Computed values

compound, space group, method, remark, result
Sr3Pd4In2, C2/m, r2SCAN, -, C44 27.6 GPa; C55 19.2 GPa; C66 19.0 GPa; C15 -1.6 GPa; C25 5.8 GPa; C35 6.5 GPa
Mg2ZnSi2, P-1, r2SCAN, -, C44 48.3 GPa; C55 16.7 GPa; C66 24.6 GPa; C14 -10.0 GPa; C15 10.7 GPa; C16 14.8 GPa
Ca2WO5, C2, r2SCAN, -, C44 14.8 GPa; C55 52.5 GPa; C66 39.4 GPa; C15 -20.6 GPa; C25 9.6 GPa; C35 -14.2 GPa
Ag2In, "Cmcm, #63", r2SCAN, -, C44 27.5 GPa; C55 32.5 GPa; C66 20.9 GPa
Y2Zn15Ga2, R-3m, r2SCAN, -, C11 166 GPa; C12 52.0 GPa; C13 51.8 GPa; C33 196 GPa; C44 67.2 GPa; C14 0.8 GPa
MgGa2VO6, "P1, #1", r2SCAN+U, -, C45 -4.5 GPa; C46 -3.7 GPa; C56 -15.8 GPa
Ag2HgSnTeSe3, "Cm, #8", r2SCAN+rVV10, -, C11 65.5 GPa; C12 24.0 GPa; C13 37.1 GPa; C22 55.1 GPa; C23 33.3 GPa; C33 49.5 GPa
β-gallium sesquiselenide, -, r2SCAN, -, C44 21.5 GPa; C55 21.1 GPa; C66 25.2 GPa; C15 7.6 GPa; C25 -8.4 GPa; C35 -3.2 GPa
TiCrRuGa, "F-43m, #216", r2SCAN, -, C11 281 GPa; C12 131 GPa; C44 125 GPa
Cu2GeO3, "Cc, #9", r2SCAN, -, C46 -17.0 GPa
Ca2NiSbO6, P-1, r2SCAN+U, -, C44 97.7 GPa; C55 79.8 GPa; C66 64.8 GPa; C14 2.8 GPa; C15 -9.7 GPa; C16 -19.1 GPa
CaMg6Ga2, "P4/mmm, #123", r2SCAN, -, C11 68.9 GPa; C12 25.4 GPa; C13 33.7 GPa; C33 66.4 GPa; C44 32.6 GPa; C66 33.1 GPa
Ni5AuZn4, "P4/mmm, #123", r2SCAN, elastically unstable, C11 164 GPa; C12 181 GPa; C13 174 GPa; C33 180 GPa; C44 114 GPa; C66 115 GPa
FeTiAsO6, P-31c, r2SCAN+U, -, C11 384 GPa; C12 170 GPa; C13 119 GPa; C33 268 GPa; C44 98.0 GPa; C15 -1.3 GPa
Sr3Ga3Ge2TaO14, P321, r2SCAN, -, C11 150 GPa; C12 68.2 GPa; C13 73.6 GPa; C33 198 GPa; C44 52.4 GPa; C14 -5.6 GPa
CaLaPtGe2, "C2/m, #12", r2SCAN, -, C44 50.4 GPa; C55 47.9 GPa; C66 36.9 GPa; C15 10.2 GPa; C25 1.0 GPa; C35 14.0 GPa